r2SCAN gives monoclinic Hg8Cd3WTe8S4 in Cm a volume of 31.9 Å³ per atom.
r²SCAN+U predicts that NiGa(BO3)2 in P-1 has a bulk over shear modulus of 1.74, a longitudinal sound speed of 8.14 km/s, a transverse sound speed of 4.65 km/s, a mean sound speed of 5.16 km/s, a Debye temperature of 754 K and a minimum lattice thermal conductivity of 2.3 W/(m K).
r2SCAN predicts that cubic TiCoPdAl in F-43m has a plasma frequency of 2.41 eV, a rms Fermi velocity of 2.80 ×10⁵ m/s and a resistivity times mean free path of 26.0 ×10⁻¹⁶ Ω m².
r2SCAN gives tetragonal MgZr4Rh in P4/mmm a resistivity rise at 300 K of 0.35 % per K, a resistivity at 77 K of 8.2 μΩ cm, a resistivity of 8nm wire along best of three axes at 300 K of 48 μΩ cm, a current weighted mean free path at 300 K of 4.8 nm, a Drude lifetime at 300 K of 8.9 fs and an electronic thermal conductivity by Wiedemann Franz at 300 K of 16 W/(m K).
r2SCAN predicts that trigonal Ba2C6N in P-3m1 has an energy of formation of -0.28 eV per atom.
r2SCAN predicts that cubic Ba2RhHfO6 in Fm-3m has a field gradient Vzz (Ba) of 0.00 ×10²¹ V/m², a field gradient Vzz (Rh) of 0.00 ×10²¹ V/m², a field gradient Vzz (Hf) of 0.00 ×10²¹ V/m², a field gradient Vzz (O) of 7.98 ×10²¹ V/m², a field gradient's asymmetry (O) of 0.00 and a quadrupole coupling size (O) of 4.94 MHz.
HSE06 predicts that Mg on Cu's site in stannite Cu2ZnSiTe4 in I-42m (remark: further charges may be stable) has a transition level above valence band (+1/0) of 1.12 eV and a transition level below conduction band (+1/0) of 0.02 eV.
r2SCAN predicts that orthorhombic Sr2Ga3Ge in Pmm2 has a mean Bader charge (Sr) of 1.37 e, a mean Bader charge (Ga) of -0.57 e and a mean Bader charge (Ge) of -1.05 e.
HSE06+SOC predicts that electrons in tetragonal AgIn2SbTe2 in I-4m2 has a highest power factor over relaxation time (300 K) of 0.73 ×10¹⁰ W/(m K² s), a highest power factor over relaxation time (600 K) of 4.1 ×10¹⁰ W/(m K² s) and a highest power factor over relaxation time (900 K) of 14 ×10¹⁰ W/(m K² s).
r2SCAN predicts that triclinic VNi4Rh2 in P1 has a volume of 11.8 Å³ per atom.
r2SCAN gives a sheet of TiTe2 a lattice constant a of 3.792 Å, a mean distance to the nearest neighbour of 2.777 Å and a height between the outermost atoms of 3.416 Å.
r²SCAN+rVV10 predicts that triclinic C24H24Cl6Cu2N4O8 in P-1 has an energy above hull of 301 meV/atom, a cohesive energy of 4.70 eV/atom and a density of 1.86 g/cm³.
r2SCAN predicts that tetragonal TiNb2Zn in P4mm has an interband ε2 (3 eV) of 17 and an interband ε2 (5 eV) of 11.
DD-RSH-CAM gives C6HBr2N3O6 in C2 (at 4.5 GPa) a calculated band gap of 4.14 eV.
r²SCAN-L gives rhombohedral V3Mo3Pd2 in R32 a density of states within about 0.2 eV of the Fermi level of 1.374 states/eV per atom.
r²SCAN+U predicts that CrTa3(PO4)6 in R3 has a site moments (Cr) of 2.43 μB.
r²SCAN+rVV10 predicts that amorphous Sb20Ag15Ge15Se50 (remark: a learned potential made the glass; this method failed its lab check; its conductivities tend to be low) has a Allen-Feldman thermal conductivity at 300 K of 0.182 W/(m K) and a thermal diffusivity at 300 K of 0.122 mm²/s.
HSE06 predicts that H_i in triclinic KLi4NbO5 in P-1 (remark: further charges may be stable) has a transition level above valence band (+1/-1) of 3.96 eV and a transition level below conduction band (+1/-1) of 1.64 eV.
r²SCAN+SOC predicts that 2H-MoS2 (remark: The undoped crystal's own electrons and holes change the coefficient by 10 μV/K or more up to 10¹⁸ per cm³ at 900 K, and the second set's often at heavier doping and lower temperature too. Those values hang on the gap, and on giving electrons and holes the same relaxation time. r2SCAN usually makes a gap too narrow. HSE06 gives these bands a gap of 1.42 eV) has a undoped Seebeck coefficient (a, 600 K) of -194 μV/K, a undoped Seebeck coefficient (a, 900 K) of -90 μV/K and a undoped Seebeck coefficient (c, 600 K) of 413 μV/K.
r²SCAN+U predicts that monoclinic Al3CrO6 in Pc (at 300 K) has a frequency below which heat is carried in 100 nm grains (50%) of 170 cm-1 and a frequency below which heat is carried in 100 nm grains (90%) of 356 cm-1.
r²SCAN+rVV10 with HSE06 band edges predicts that Te_Cd in tetragonal Ag2CdSiTe4 in I-42m (in the growth that favours it most) has a formation energy with Fermi level in mid gap of 0.93 eV.
rev-vdW-DF2 gives a sheet of monoclinic TiMnSe4 in C2/m (1 layer) a density of states within about 0.2 eV of the Fermi level of 0.377 states/eV per atom, a spin polarisation near the Fermi level of -38.93 % and a largest spin moment on one atom of 2.617 μB.
PBEsol gives tetragonal RbK2OCl in P4/mbm (remark: doubtful) a static permittivity of 12.0.
r²SCAN+U predicts that monoclinic La2NiRhO6 in C2/m has an electrons per atom (filled shells, La 5d) of 1.1, a band centre from the Fermi level (filled shells, La 5d) of -3.68 eV, an electrons per atom (filled shells, La 4f) of 0.2, a band centre from the Fermi level (filled shells, La 4f) of -2.73 eV, an electrons per atom (filled shells, Ni 3d) of 8.2 and a band centre from the Fermi level (filled shells, Ni 3d) of -3.43 eV.
r²SCAN with HSE06 band edges gives H_i in tetragonal NbO2 in I4_1/a (in the growth that favours it most) a formation energy with Fermi level in mid gap of 1.23 eV.
r2SCAN gives MnPd3O8 in R-3m a bulk modulus of 96 GPa.
r2SCAN predicts that LaTiAs in P4/nmm has an electrons outside the atoms per formula unit of 0.03.
r²SCAN+rVV10 gives Tl2AcScTe4 in P2/m a distance to the next valence band of 0.87 eV.
r²SCAN+rVV10 predicts that triclinic C6H6CeNO8S in P-1 has a cohesive energy of 5.16 eV/atom and a density of 2.72 g/cm³.
HSE06 predicts that rhombohedral InGa4P2Sb3 in R3m has an energy of formation of -0.27 eV per atom.
r2SCAN gives trigonal Ba3Ga2ZrO8 in P-3m1 (remark: has imaginary modes) an electronic permittivity of 3.86, a refractive index of 1.96, a birefringence of 0.071, a reflectance below the gap of 0.106, an electronic polarisability of 25.6 Å³ per formula unit and a highest polar longitudinal frequency of 821 cm-1.
PBEsol gives trigonal Ga3Al2SbN3As3 in P31m an energy of formation of -0.03 eV per atom.